According to r2SCAN + spin-orbit coupling, n-type carriers in cubic La3Au3Bi4 (space group I-43d) (remark: The undoped crystal's own electrons and holes change the coefficient by 10 μV/K or more up to 10¹⁹ per cm³ at 600 K and up to 10²⁰ at 900 K, and the second set's often at heavier doping and lower temperature too. Those values hang on the gap, and on giving electrons and holes the same relaxation time. r2SCAN usually makes a gap too narrow. HSE06 gives these bands a gap of 0.49 eV) has a maximum power factor divided by relaxation time at room temperature of 13 ×10¹⁰ W/(m K² s), a maximum power factor divided by relaxation time at 600 K of 34 ×10¹⁰ W/(m K² s) and a maximum power factor divided by relaxation time at 900 K of 45 ×10¹⁰ W/(m K² s).